[DFT (r2SCAN)] RhPt in R-3m: average Rh Bader charge = 0.14 e, average Pt Bader charge = -0.14 e